DFT results

Compound; Symmetry; Case; Method; Magnetic moment [μ_B/atom]
CsAg2CeCl6; R3; -; MGGAC; 0.10
Ba4Ta6O19; I23; -; r2SCAN; 0.00
Fe3Co4Mn3; P3m1; -; PBEsol; 0.08
Gd2SiBr2; P-3m1; -; r2SCAN+rVV10; 0.00
Fe4NiRh5; P4/mmm; -; r2SCAN; 1.95
UFe2P2; I4/mmm; -; r2SCAN; 0.22
SrCeScO4; Cmc21; -; r2SCAN+U; 0.14
Al4O5; P21/c; -; r2SCAN; 0.00
CrHfSe4; P2/m; -; r2SCAN+rVV10; 0.40
KVHFBr2; Pmmm; same cell size and shape as KVHFCl2; TASK; 0.33
CaY2ScCo; P4/mmm; -; r2SCAN; 0.00
MgPt; P4/mmm; -; r2SCAN-L; 0.00